{"compound": "MgGeN2", "space_group": "I-42d, #122", "method": "SevenNet-0 (machine-learned potential)", "remark": "without LO-TO splitting", "highest zone-center phonon frequency [cm-1]": 700}
{"compound": "zinc blende InP", "system": "defect pair of a beryllium substitutional on indium and a magnesium substitutional on indium (Be_In–Mg_In)", "method": "DFT-HSE06", "remark": "shallow levels aren't counted", "highest stable charge [e]": 0, "lowest stable charge [e]": -2}
{"compound": "LaCu0.5Ga0.5O3", "space_group": "R-3c", "system": "random alloy", "method": "DFT-r2SCAN", "remark": "The cell didn't keep the structure that is given, since the atoms of one kind of site moved 0.19 Å together, so its values are those of a distorted form", "mixing energy [meV/atom]": 16.9, "interaction parameter [eV per shared site]": 0.338, "net spin moment [μB/atom]": 0.00, "density [g/cm³]": 7.19, "volume above Vegard's law [%]": 0.6}
{"compound": "MoIr on top of 3C-SiC(100)", "method": "r²SCAN with HSE06 band edges", "remark": "this method failed its lab check", "electron barrier [eV]": 0.68, "hole barrier [eV]": 1.55}
{"compound": "ZnGa4As4S", "space_group": "R3m, #160", "system": "silicon substitutional on gallium (Si_Ga), site 3a at 0 0 0.6", "method": "DD-RSH-CAM", "transition level above valence band (+1/0) [eV]": 1.61, "transition level below conduction band (+1/0) [eV]": 0.00}
{"compound": "Mg3Si4O10(O2)", "space_group": "Cc", "method": "r²SCAN+rVV10", "elastic constant (C11) [GPa]": 289, "elastic constant (C12) [GPa]": 105, "elastic constant (C13) [GPa]": 14.8, "elastic constant (C22) [GPa]": 247, "elastic constant (C23) [GPa]": 14.4, "elastic constant (C33) [GPa]": 56.3}
{"compound": "glassy tantalum silicon aluminum scandium oxide (Ta0.44Si0.24Al0.19Sc0.13O2.06)", "method": "a learned potential", "density [g/cm³]": 4.963, "number density [atoms/nm³]": 70.186, "mean coordination of the cations": 4.948}
{"compound": "VNi", "space_group": "P21/m, #11", "method": "r²SCAN+rVV10", "volume [Å³/atom]": 11.5}